compound & symmetry & functional & result \\
\hline
Ti$_{3}$Al & P6$_{3}$/mmc & linear response in PBEsol & electron-phonon coupling constant λ 0.20 \\
SrGdAl$_{3}$O$_{7}$ melilite & Cmm2 & r²SCAN & paramagnetic Curie–Weiss temperature -1.8 K \\